- K₃Cd₂ZnF₉ (P3̄m1, trigonal): DFT-r2SCAN nearest neighbours (Zn–F) 2.02 Å, nearest neighbours (Cd–F) 2.19 Å, nearest neighbours (K–F) 3.01 Å
- Fe₂Pd₈Al (C2/m, monoclinic): DFT-r2SCAN nearest neighbours (Fe–Pd) 2.58 Å, nearest neighbours (Pd–Al) 2.60 Å
- ordered V₅Ge₁.₅Si₁.₅ (Fmm2, orthorhombic): DFT-r2SCAN nearest neighbours (V–V) 2.37 Å, nearest neighbours (Ge–Ge) 2.39 Å, nearest neighbours (V–Si) 2.47 Å, nearest neighbours (V–Ge) 2.52 Å
- Ca₂MnAlSe₅ (Cmc2₁, orthorhombic): DFT-r2SCAN nearest neighbours (Al–Se) 2.34 Å, nearest neighbours (Mn–Se) 2.60 Å, nearest neighbours (Ca–Se) 2.86 Å
- Pd₉Pt₂Sb (P4/mmm, tetragonal): DFT-r2SCAN nearest neighbours (Pd–Pt) 2.74 Å, nearest neighbours (Pd–Pd) 2.77 Å, nearest neighbours (Pd–Sb) 2.80 Å
- CuAgGa4 (P4/mmm): DFT-r2SCAN nearest neighbours (Cu–Ga) 2.48 Å, nearest neighbours (Ag–Ga) 2.68 Å
- Cs₂RbUF₈ (I4̄m2, tetragonal): r²SCAN+U nearest neighbours (U–F) 2.20 Å, nearest neighbours (Rb–F) 2.92 Å, nearest neighbours (Cs–F) 2.95 Å
- LaAgAl2 (R-3m): DFT-r2SCAN nearest neighbours (Ag–Al) 2.72 Å, nearest neighbours (La–Ag) 3.29 Å, nearest neighbours (La–Al) 3.30 Å
- Ni₃Al₄ (Ia3̄d, cubic): DFT-r2SCAN nearest neighbours (Ni–Al) 2.42 Å
- Sc₃TiO₆ (P1̄, triclinic): r²SCAN+U nearest neighbours (Ti–O) 1.99 Å, nearest neighbours (Sc–O) 2.04 Å
- Ti₄V (P1̄, triclinic): DFT-r2SCAN nearest neighbours (Ti–V) 2.61 Å, nearest neighbours (Ti–Ti) 2.81 Å
- ScRh₆Ge₄ (P6̄m2, hexagonal): DFT-r2SCAN nearest neighbours (Rh–Ge) 2.42 Å, nearest neighbours (Sc–Ge) 3.05 Å
- ordered Hf₁.₅Ti₀.₅BiP (P3m1, trigonal): DFT-r2SCAN nearest neighbours (Ti–P) 2.48 Å, nearest neighbours (Hf–P) 2.56 Å, nearest neighbours (Ti–Bi) 2.91 Å, nearest neighbours (Hf–Bi) 3.00 Å
- RbGdTe₂ (R3̄m, rhombohedral): r²SCAN+rVV10 nearest neighbours (Gd–Te) 3.13 Å, nearest neighbours (Rb–Te) 3.62 Å
- LuAuGe (P6₃mc, hexagonal): DFT-r2SCAN nearest neighbours (Au–Ge) 2.62 Å, nearest neighbours (Lu–Au) 2.92 Å
- TaNi₁₄Al (P4/mmm, tetragonal): DFT-r2SCAN nearest neighbours (Ni–Ni) 2.45 Å, nearest neighbours (Ni–Al) 2.50 Å, nearest neighbours (Ta–Ni) 2.50 Å
- LaCo₂GeP (I4mm, tetragonal): DFT-r2SCAN nearest neighbours (Co–P) 2.23 Å, nearest neighbours (Co–Ge) 2.35 Å, nearest neighbours (La–Co) 3.14 Å
- KNd(SO₄)₂·H₂O (P2₁/c, monoclinic): DFT-r2SCAN nearest neighbours (H–O) 0.97 Å, nearest neighbours (S–O) 1.47 Å, nearest neighbours (Nd–O) 2.41 Å, nearest neighbours (K–O) 2.78 Å
- CsRb2Sb2Cl9 (P-3m1): r²SCAN+rVV10 nearest neighbours (Sb–Cl) 2.50 Å, nearest neighbours (Rb–Cl) 3.60 Å, nearest neighbours (Cs–Cl) 3.72 Å
- Y2Ir4ZnGa3 (P-4m2): DFT-r2SCAN nearest neighbours (Ir–Ga) 2.42 Å, nearest neighbours (Ir–Zn) 2.50 Å, nearest neighbours (Y–Ga) 3.17 Å
- Rb₈H₃Cl₄F (R3̄m, rhombohedral): r²SCAN+rVV10 nearest neighbours (Rb–F) 2.93 Å, nearest neighbours (Rb–H) 3.00 Å, nearest neighbours (Rb–Cl) 3.21 Å
- FrCuS (Cmcm): r²SCAN+rVV10 nearest neighbours (Cu–S) 2.14 Å, nearest neighbours (Fr–S) 3.55 Å
- Ca₂AgZn₄Si₃ (P4̄m2, tetragonal): DFT-r2SCAN nearest neighbours (Zn–Si) 2.39 Å, nearest neighbours (Ag–Zn) 2.56 Å, nearest neighbours (Ca–Si) 3.13 Å
- Mo₆Fe₃RhN₂ (P2₁, monoclinic): DFT-r2SCAN nearest neighbours (Mo–N) 2.08 Å, nearest neighbours (Fe–Fe) 2.45 Å, nearest neighbours (Fe–Rh) 2.52 Å
- Na₂SnSi₂O₇ (P1̄, triclinic): DFT-r2SCAN nearest neighbours (Si–O) 1.59 Å, nearest neighbours (Sn–O) 2.02 Å, nearest neighbours (Na–O) 2.35 Å
- Sr₂CaPd₇Pt₂ (R3̄m, rhombohedral): DFT-r2SCAN nearest neighbours (Pd–Pt) 2.68 Å, nearest neighbours (Pd–Pd) 2.71 Å, nearest neighbours (Sr–Pd) 3.12 Å, nearest neighbours (Ca–Pt) 3.14 Å
- C₇H₆AgNO₂ (Pna2₁, orthorhombic): r²SCAN+rVV10 nearest neighbours (N–H) 1.02 Å, nearest neighbours (C–H) 1.08 Å, nearest neighbours (C–O) 1.24 Å, nearest neighbours (C–C) 1.38 Å, nearest neighbours (Ag–O) 2.12 Å
- SrMn₂F₆ (P3̄1m, trigonal): r²SCAN+U nearest neighbours (Mn–F) 2.12 Å, nearest neighbours (Sr–F) 2.44 Å
- FeAuTe4 (C2/m): r²SCAN+rVV10 nearest neighbours (Fe–Te) 2.67 Å, nearest neighbours (Au–Te) 2.70 Å
- Ag₂(NO₃)Cl (Pnma, orthorhombic): DFT-r2SCAN nearest neighbours (N–O) 1.25 Å, nearest neighbours (Ag–Cl) 2.60 Å, nearest neighbours (Ag–O) 2.61 Å
- Tl₄Te₂Se₅ (Cm, monoclinic): r²SCAN+rVV10 nearest neighbours (Te–Se) 2.50 Å, nearest neighbours (Tl–Se) 3.00 Å
- Ta₆Mo₅Pt (Immm, orthorhombic): DFT-r2SCAN nearest neighbours (Ta–Mo) 2.76 Å, nearest neighbours (Ta–Pt) 2.81 Å